Computed values

Task: estimate the r2SCAN+DMFT at 600 K with a fixed double counting result for Ru3NiY2 (R-3m, no. 166).
Answer: magnetic-ion character at the poorer band edge in DMFT, set to 0 if gapless or if a wide band determines the gap 0.00 % and electronic heat capacity coefficient by DMFT 7.86 mJ/(mol K²)

Task: estimate the PBEsol+DMFT result for Rh3Zr2Y2 (R-3m, no. 166).
Answer: γ 10.920 mJ/(mol K²)

Task: estimate the r2SCAN result for Al3Au6Ca2 (R-3c, no. 167).
Answer: E_above_hull 0.0 meV per atom, atomization energy per atom 3.91 eV atom⁻¹, D(EF) 0.36 per eV per atom, unenhanced Sommerfeld coefficient γ 9.5 mJ/(mol K²), crystallographic density Dx 10.31 g/cc and E_form (SOC) -0.705 eV atom⁻¹

Q: What does r2SCAN give for Ru6Nb5Ta (Cmmm, no. 65)?
A: The E_above_hull is 68 meV per atom, the atomization energy per atom is 6.76 eV atom⁻¹, the D(EF) is 0.88 per eV per atom, the unenhanced Sommerfeld coefficient γ is 24.8 mJ/(mol K²), the crystallographic density Dx is 10.93 g/cc and the E_form (SOC) is -0.269 eV atom⁻¹.

Q: What does PBEsol+DMFT give for GaRhSr (P4/nmm, no. 129) (+0.75% biaxial strain parallel to (001))?
A: The γ is 1.995 mJ/(mol K²).

Task: estimate the r2SCAN result for Ni3ScAs2 (C2/m, no. 12).
Answer: E_above_hull 6 meV per atom, atomization energy per atom 4.64 eV atom⁻¹, D(EF) 0.52 per eV per atom, unenhanced Sommerfeld coefficient γ 7.32 mJ/(mol K²) and crystallographic density Dx 7.40 g/cc

Task: estimate the r2SCAN result for NiFeMnSi (F-43m, no. 216).
Answer: E_above_hull 44 meV per atom, atomization energy per atom 4.66 eV atom⁻¹, D(EF) 0.30 per eV per atom, unenhanced Sommerfeld coefficient γ 2.84 mJ/(mol K²) and crystallographic density Dx 7.36 g/cc

Q: What does r2SCAN give for Al8Ga3 (C2/m, no. 12)?
A: The E_above_hull is 54 meV per atom, the atomization energy per atom is 3.33 eV atom⁻¹, the D(EF) is 0.36 per eV per atom, the unenhanced Sommerfeld coefficient γ is 9.2 mJ/(mol K²) and the crystallographic density Dx is 3.96 g/cc.

Task: estimate the r2SCAN+rVV10 result for Bi6PtNi2 (P-31m, no. 162).
Answer: E_above_hull 25 meV per atom, atomization energy per atom 3.54 eV atom⁻¹, D(EF) 0.42 per eV per atom, unenhanced Sommerfeld coefficient γ 9.00 mJ/(mol K²), crystallographic density Dx 11.75 g/cc and E_form (SOC) -0.018 eV atom⁻¹

Q: What does r2SCAN+U give for V3SrO7 (Pnma, no. 62)?
A: The ρ(300 K) is 3.83 g/cc, the static bulk modulus B0 is 17 GPa, the 0 K bulk modulus is 21 GPa, the 300 K bulk modulus is 23 GPa, the Cp at 300 K is 202 J/(mol K) and the specific heat (300 K) is 0.575 J g⁻¹ K⁻¹.

Q: What does PBEsol give for wurtzite beryllia (BeO)?
A: The lowest optical-branch frequency at the BZ center (negative for an imaginary mode) is 323.7 cm⁻¹, the CTE perpendicular to c at 300 K is 4.517 ppm/K, the linear expansion coefficient α∥c at 300 K is 3.992 ppm/K, the constant-pressure heat capacity at 300 K is 25.88 J/(mol K) and the entropy S at T = 298.15 K is 14.204 J/(mol K).
In experiments on BeO (P63mc), the linear thermal expansion coefficient is 7.1 10⁻⁶/K (in the basal plane, 301 to 525 K), the linear thermal expansion coefficient is 8.9 10⁻⁶/K (along c, 301 to 1405 K), the heat capacity is 6.11 cal/(mol K) (α, 298 K) and the standard entropy is 3.37 cal/(mol K) (hexagonal).

Q: What does PBEsol+DMFT give for NiSr2O3Br (P4/nmm, no. 129) (lattice fixed to that of Sr2NiO3Cl)?
A: The γ is 29.092 mJ/(mol K²).

Q: What does r2SCAN+rVV10 give for non-crystalline La0.53Hf0.47O1.735 (remark: a learned potential made the glass)?
A: The vibrational entropy S_vib at 300 K is 2.86 k_B per atom and the zero-point vibrational energy (ZPVE) is 57.4 meV per atom.

Task: estimate the r2SCAN result for Ni4Ca3Ge4 (I-43m, no. 217).
Answer: E_above_hull 0.0 meV per atom, atomization energy per atom 4.24 eV atom⁻¹, D(EF) 0.69 per eV per atom, unenhanced Sommerfeld coefficient γ 17.8 mJ/(mol K²) and crystallographic density Dx 5.53 g/cc

Q: What does r2SCAN give for cementite-type tricobalt carbide (Co3C)?
A: The E_above_hull is 234 meV per atom, the atomization energy per atom is 5.21 eV atom⁻¹, the D(EF) is 0.82 per eV per atom, the unenhanced Sommerfeld coefficient γ is 7.76 mJ/(mol K²) and the crystallographic density Dx is 8.69 g/cc.
In experiments on it, the density is 8.098 g/cm³ (X-ray).

Q: What does r2SCAN give for L12 ScAl3 (Pm-3m)?
A: The E_above_hull is 0.0 meV per atom, the atomization energy per atom is 4.18 eV atom⁻¹, the D(EF) is 0.30 per eV per atom, the unenhanced Sommerfeld coefficient γ is 2.80 mJ/(mol K²) and the crystallographic density Dx is 3.06 g/cc.
In the lab, it shows a density of 3.032 g/cm³ (X-ray density).

Q: What does r2SCAN give for K3Rh(C2O4)2Cl2·4H2O (C2/m, no. 12)?
A: The phonon entropy at 50 K is 69 J/(mol K), the phonon entropy at 100 K is 198 J/(mol K), the phonon entropy at 200 K is 417 J/(mol K), the phonon entropy at 298 K is 588 J/(mol K), the phonon entropy at 600 K is 954 J/(mol K) and the phonon entropy at 1000 K is 1266 J/(mol K).

Task: estimate the r2SCAN result for Zn12Cr (I4/mmm, no. 139).
Answer: E_above_hull 64 meV per atom, atomization energy per atom 1.59 eV atom⁻¹, D(EF) 0.21 per eV per atom, unenhanced Sommerfeld coefficient γ 6.5 mJ/(mol K²) and crystallographic density Dx 7.35 g/cc

Task: estimate the r2SCAN+rVV10 result for non-crystalline Ta0.56W0.25Ge0.19O2.53 (remark: a learned potential made the glass).
Answer: vibrational entropy S_vib at 300 K 2.43 k_B per atom and zero-point vibrational energy (ZPVE) 74.3 meV per atom

Q: What does r2SCAN give for Cu3GeF8 (C222, no. 21)?
A: The E_above_hull is 126 meV per atom, the atomization energy per atom is 3.78 eV atom⁻¹, the D(EF) is 0.53 per eV per atom, the unenhanced Sommerfeld coefficient γ is 15.0 mJ/(mol K²) and the crystallographic density Dx is 4.27 g/cc.

Task: estimate the PBEsol result for Cd2CaSb2 (P-3m1, no. 164).
Answer: entropy S at T = 298.15 K 225.75 J/(mol K)

Task: estimate the r2SCAN result for YMg5Ag2 (Immm).
Answer: E_above_hull 25 meV per atom, atomization energy per atom 2.45 eV atom⁻¹, D(EF) 0.46 per eV per atom, unenhanced Sommerfeld coefficient γ 8.64 mJ/(mol K²) and crystallographic density Dx 4.02 g/cc

Task: estimate the r2SCAN+rVV10 result for non-crystalline Zr0.58Hf0.42O2 (remark: a learned potential made the glass).
Answer: vibrational entropy S_vib at 300 K 2.35 k_B per atom and zero-point vibrational energy (ZPVE) 67.7 meV per atom

Q: What does r2SCAN give for Ir2BaO6 (R3, no. 146)?
A: The E_above_hull is 44 meV per atom, the atomization energy per atom is 5.09 eV atom⁻¹, the D(EF) is 0.29 per eV per atom, the unenhanced Sommerfeld coefficient γ is 6.12 mJ/(mol K²), the crystallographic density Dx is 7.37 g/cc and the E_form (SOC) is -1.411 eV atom⁻¹.